First-principles data

With r²SCAN+rVV10, we obtain for CsCu2PtCl8 [R-3] an energy above hull of 86 meV/atom, a cohesive energy of 3.13 eV/atom, a states at Fermi level of 0.50 per eV per atom, an unenhanced Sommerfeld coefficient of 14.2 mJ/(mol K²), a density of 4.17 g/cm³ and a formation energy with spin-orbit coupling of -0.994 eV/atom. Calculations on Sc4O [Cmce] with r2SCAN yield an energy above hull of 20 meV/atom, a cohesive energy of 5.06 eV/atom, a states at Fermi level of 0.79 per eV per atom, an unenhanced Sommerfeld coefficient of 9.35 mJ/(mol K²) and a density of 3.36 g/cm³. With PBEsol+DMFT, we obtain for GaFeN8 [P-1] an electronic heat capacity coefficient γ of 7.50 mJ/(mol K²). Calculations on Hf7As4 [C2/m] with r2SCAN yield an energy above hull of 5 meV/atom, a cohesive energy of 6.04 eV/atom, a states at Fermi level of 0.44 per eV per atom, an unenhanced Sommerfeld coefficient of 11.4 mJ/(mol K²), a density of 12.22 g/cm³ and a formation energy with spin-orbit coupling of -0.954 eV/atom. With PET-OMAD-S (machine-learned potential), we obtain for SrCa3N2Br2 [Pm] a mean linear thermal expansion coefficient at 300 K of 16.92 10⁻⁶/K, a mean Grüneisen parameter at 300 K of 1.534, a heat capacity at constant pressure at 300 K of 186.56 J/(mol K) and an entropy at 298.15 K of 246.56 J/(mol K). Calculations on Sc6NiAl2 [P-62m] with r2SCAN yield an energy above hull of 23 meV/atom, a cohesive energy of 4.35 eV/atom, a states at Fermi level of 0.73 per eV per atom, an unenhanced Sommerfeld coefficient of 15.48 mJ/(mol K²) and a density of 3.36 g/cm³. With r2SCAN, we obtain for ScZrPd2 [Fm-3m] an energy above hull of 56 meV/atom, a cohesive energy of 5.22 eV/atom, a states at Fermi level of 0.81 per eV per atom, an unenhanced Sommerfeld coefficient of 7.64 mJ/(mol K²) and a density of 7.93 g/cm³. With r2SCAN, we obtain for Co5AuS8 [F-43m] an energy above hull of 40 meV/atom, a cohesive energy of 4.08 eV/atom, a states at Fermi level of 0.29 per eV per atom, an unenhanced Sommerfeld coefficient of 9.7 mJ/(mol K²), a density of 5.69 g/cm³ and a formation energy with spin-orbit coupling of -0.458 eV/atom. Calculations on sodium aluminate (NaAlO2) [I-42d] with r²SCAN+rVV10, harmonic, at constant volume yield a harmonic heat capacity at 298 K by r2SCAN of 71.6 J/(mol K). Experimentally, NaAlO2 (Pna21) has a heat capacity of 73.3 J/(mol K) (298.15 K). With r2SCAN, we obtain for α-cristobalite-type beryllium fluoride (BeF2) an isochoric heat capacity (50 K) of 9.0 J/(mol K), an isochoric heat capacity (100 K) of 20.7 J/(mol K), an isochoric heat capacity (200 K) of 37.8 J/(mol K), an isochoric heat capacity (298 K) of 49.5 J/(mol K), an isochoric heat capacity (600 K) of 65.7 J/(mol K) and an isochoric heat capacity (1000 K) of 71.1 J/(mol K). Measurements on BeF2 (phase not stated) find a heat capacity of 12.38 cal/(mol K). With r2SCAN, we obtain for GdCo2B2C [I4/mmm] an energy above hull of 41 meV/atom, a cohesive energy of 5.96 eV/atom, a states at Fermi level of 0.37 per eV per atom, an unenhanced Sommerfeld coefficient of 5.22 mJ/(mol K²) and a density of 7.85 g/cm³. With r2SCAN, we obtain for Zr5Ga2Sb2 [Cmce] an energy above hull of 26 meV/atom, a cohesive energy of 5.15 eV/atom, a states at Fermi level of 0.70 per eV per atom, an unenhanced Sommerfeld coefficient of 14.85 mJ/(mol K²), a density of 7.15 g/cm³ and a formation energy with spin-orbit coupling of -0.790 eV/atom. Calculations on Li2PdP2O7 [Imma] with r2SCAN yield an isochoric heat capacity (50 K) of 26 J/(mol K), an isochoric heat capacity (100 K) of 70 J/(mol K), an isochoric heat capacity (200 K) of 145 J/(mol K), an isochoric heat capacity (298 K) of 193 J/(mol K), an isochoric heat capacity (600 K) of 259 J/(mol K) and an isochoric heat capacity (1000 K) of 283 J/(mol K). With r²SCAN+U, we obtain for Sr3Mn2GaO9 [P-3m1] an energy above hull of 51 meV/atom, a states at Fermi level of 0.21 per eV per atom, an unenhanced Sommerfeld coefficient of 7.5 mJ/(mol K²) and a density of 5.75 g/cm³. Calculations on ZrTeSe [C2/m] with r²SCAN+rVV10 yield an energy above hull of 3 meV/atom, a cohesive energy of 5.04 eV/atom, a states at Fermi level of 0.04 per eV per atom, an unenhanced Sommerfeld coefficient of 0.27 mJ/(mol K²), a density of 5.77 g/cm³ and a formation energy with spin-orbit coupling of -1.307 eV/atom. Calculations on Co2PtNi3 [Amm2] with PBEsol+DMFT yield an electronic heat capacity coefficient γ of 132.24 mJ/(mol K²).